r2SCAN gives zeta′-Au$_{5}$Sn a volume of the unit cell (hexagonal axes) of 331.0 Å³ and a number of atoms in the cell of 18.
PBEsol gives BaMg$_{6}$Ag$_{4}$ intermetallic (P$\bar{6}$m2) a volume of the unit cell (Z = 1) of 244.2 Å³ and a volume per atom of 22.20 Å³.
HSE06 gives BaPdSn intermetallic (P6$_{3}$/mmc) a volume of the unit cell of 184.3 Å³ and a number of atoms in the cell of 6.
r2SCAN predicts that YCuSn (P63mc) has a volume of the unit cell of 129.0 Å³, a number of atoms in the cell of 6 and a volume per atom of 21.50 Å³.
r2SCAN predicts that RbSrAu$_{4}$ intermetallic (P6/mmm) has a volume of the unit cell (Z = 1) of 167.9 Å³ and a volume per atom of 27.99 Å³.
PBEsol gives La$_{2}$PtAuZn$_{4}$ intermetallic (Amm2) a volume of the unit cell (16 atoms) of 312.1 Å³.
r2SCANh predicts that ordered Ba$_{1.875}$Sr$_{0.125}$BiAlO$_{6}$ (F$\bar{4}$3m) has a volume of the unit cell (320 atoms) of 4230 Å³ and a volume per atom of 13.22 Å³.
r2SCAN+rVV10 gives Sn$_{2}$SbTe (R$\bar{3}$m) a volume of the unit cell (hexagonal axes, 12 atoms) of 356.4 Å³ and a volume per atom of 29.70 Å³.
r2SCAN+rVV10 gives LiBiPo$_{2}$ (R$\bar{3}$m) a volume of the unit cell (hexagonal axes, 12 atoms) of 374.9 Å³.
PBE predicts that CsPbClBr2 (P4/mmm) has a volume of the unit cell (5 atoms) of 206.6 Å³.
r2SCAN+rVV10 gives MgCd2ZnTe4 (I-42m) a volume of the unit cell (16 atoms) of 521.0 Å³.
LDA gives K2LaBiS4 (P2/m) a volume of the unit cell of 212.4 Å³, a number of atoms in the cell of 8 and a volume per atom of 26.55 Å³.
r2SCAN predicts that Ce$_{2}$Zn intermetallic (I4/mmm) has a volume of the unit cell of 167.5 Å³, a number of atoms in the cell of 6 and a volume per atom of 27.91 Å³.
r2SCAN+rVV10 predicts that Ca2MgN2 (I4/mmm) has a volume of the unit cell of 167.9 Å³ and a number of atoms in the cell of 10.
PBEsol predicts that hexagonal Gd2O3 (P-3m1) has a volume of the unit cell (5 atoms) of 69.38 Å³.
r2SCAN predicts that Ca$_{3}$Ag$_{2}$Si$_{4}$O$_{14}$ (C2/c) has a volume of the unit cell (92 atoms) of 1154 Å³.
r2SCAN+D3(BJ) predicts that Mg$_{2}$Ga$_{2}$Te$_{2}$Se$_{3}$ (C2/m) has a volume of the unit cell of 456.2 Å³ and a number of formula units Z of 2.
MACE-MPA-0 (machine-learned potential) gives MnCd3O4 (Pmmm) (remark: not the ground state) a volume of the unit cell (Z = 1) of 105.2 Å³ and a volume per atom of 13.14 Å³.
r2SCAN predicts that La$_{31}$Y intermetallic (Pm$\bar{3}$m) has a volume of the unit cell (Z = 1) of 1180 Å³.
MACE-MPA-0 (machine-learned potential) gives fcc Hf a volume of the unit cell of 88.94 Å³, a number of atoms in the cell of 4 and a volume per atom of 22.24 Å³.
r2SCAN gives praseodymium ruthenium germanide (PrRuGe$_{2}$) (Cmcm) a volume of the unit cell (16 atoms) of 326.4 Å³ and a volume per atom of 20.40 Å³.
HSE06+D3 predicts that ZnInIO$_{6}$ (P321) has a volume of the unit cell of 309.1 Å³ and a number of atoms in the cell of 27.
HSE12s gives calcium iridium boride (CaIr$_{2}$B$_{2}$) (Fddd) a volume of the unit cell of 578.2 Å³ and a number of formula units Z of 8.
PBEsol gives CoPt intermetallic (Pmma) a volume of the unit cell of 51.68 Å³ and a number of formula units Z of 2.